rhombohedral CuInHf2O6 in R3, no. 146; MACE-MPA-0 (machine-learned potential); cell volume per atom 13 Å³/atom
orthorhombic Cu3VO4 in Pnnm, no. 58; r2SCAN+U; bulk modulus B0 138 GPa